| formula | space group | system | functional | remark | result |
|---|---|---|---|---|---|
| PtSi3P2 | P1 | holes | HSE06 with spin–orbit coupling | - | Seebeck coefficient at 900 K (doping 1e+18 per cm³) 623 μV/K; Seebeck coefficient at 900 K (doping 1e+19 per cm³) 456 μV/K; Seebeck coefficient at 900 K (doping 1e+20 per cm³) 268 μV/K; Seebeck coefficient at 900 K (doping 1e+21 per cm³) 114 μV/K |
| Sr2LaTa3O11 | Immm | holes | r2SCAN with spin–orbit coupling | - | Seebeck coefficient at 900 K (doping 1e+18 per cm³) 789 μV/K; Seebeck coefficient at 900 K (doping 1e+19 per cm³) 591 μV/K; Seebeck coefficient at 900 K (doping 1e+20 per cm³) 393 μV/K; Seebeck coefficient at 900 K (doping 1e+21 per cm³) 205 μV/K |
| NaCuSe | P4/nmm | electrons | r2SCAN with spin–orbit coupling | The undoped crystal's own electrons and holes change the coefficient by 10 μV/K or more up to 10¹⁸ per cm³ at 900 K, and the second set's often at heavier doping and lower temperature too. Those values hang on the gap, and on giving electrons and holes the same relaxation time. r2SCAN usually makes a gap too narrow. HSE06 gives these bands a gap of 1.16 eV | Seebeck coefficient at 900 K (doping 1e+18 per cm³) -242 μV/K; Seebeck coefficient at 900 K (doping 1e+19 per cm³) -195 μV/K; Seebeck coefficient at 900 K (doping 1e+20 per cm³) -74 μV/K |
| SnGe3O8 | Immm | holes | r2SCAN with spin–orbit coupling | - | Seebeck coefficient at 900 K (doping 1e+18 per cm³) 692 μV/K; Seebeck coefficient at 900 K (doping 1e+19 per cm³) 494 μV/K; Seebeck coefficient at 900 K (doping 1e+20 per cm³) 300 μV/K; Seebeck coefficient at 900 K (doping 1e+21 per cm³) 131 μV/K |